Computed values

formula; symmetry; system; functional; remark; electron band mass [m_0]
SrCaS2; R-3m, No. 166; -; TASK; -; 0.43
chalcopyrite ZnSiAs2; I-42d; +2.4% uniaxial strain along [001]; DFT (PBEsol); doubtful; 0.07
Ag2ZnTiSe4; C2; -; DFT (PBEsol); -; 0.73
Rb2CaCl2Br2; I4/mmm, No. 139; -; DFT (PBEsol); -; 0.38
SrHo2CuO5; Pnma, No. 62; -; DFT (r2SCAN); -; 14.00
SrCaW2O8; I-4m2; -; DFT (r2SCAN); -; 1.20
Sn2Ge2STe3; R3m, No. 160; -; DFT (r2SCAN); -; 0.26
NaBaSrO6I; F-43m, No. 216; -; hybrid DFT (HSE06); -; 0.47
LiC5H3O2N4·2H2O; P1, No. 1; -; r²SCAN+rVV10; -; 2.50
YOCl; R-3m; -; DFT (LDA); -; 1.29
Fe4Ti2O9; P-1, No. 2; -; r²SCAN+U; -; 35.00
In2AsP; P-4m2, No. 115; -; r²SCAN+rVV10; -; 0.05
Ca2EuV2O8; R-3m; -; DFT (r2SCAN); -; 2.10
Na3ZnB5O10; P21/c; -; DFT (r2SCAN); -; 0.56
K2Bi(CO3)(PO4); P21/m, No. 11; -; DFT (r2SCAN); -; 1.60
thortveitite-type Lu2Si2O7; -; at 1.5 GPa; TM; -; 0.47
AlPTe2Se2; P1, No. 1; -; vdW-DF3-opt1; doubtful: it relaxed to a cell whose proportions differ from the given one's by over 8%; 0.58
CBrN; R3m, No. 160; -; rVV10; -; 0.85
SmYNCl3; C2/m, No. 12; -; DFT (r2SCAN); -; 1.80
Hf2ON2; P1, No. 1; -; DFT (r2SCAN); -; 0.73
GaV4Te4Se4; F-43m, No. 216; -; DFT (r2SCAN); -; 3.20
C8H18N2O4; C2/m; at 1 GPa; GLLB-SC; doubtful; 2.52
Cs2GaAlSe4; C2, No. 5; -; r²SCAN+rVV10; -; 0.63
Be2Pb5S5Se2; Cm, No. 8; -; DFT (r2SCAN); -; 0.56